DFT results

Compound	Space group	Functional	a-axis lattice constant [Å]	c [Å]	Density [g/cm3]	Average distance from each atom to its closest neighbor [Å]	Minimum distance from Cu to its nearest neighbors [Å]	First-shell Cu bond distance (max.) [Å]	experiment
theta-Al2Cu	I4/mcm	PBEsol	5.996	4.833	4.492	2.511	2.416	2.558	a = 6.066, c = 4.874 Å (θ (tetragonal)), density = 4.36 g/cm³ (θ)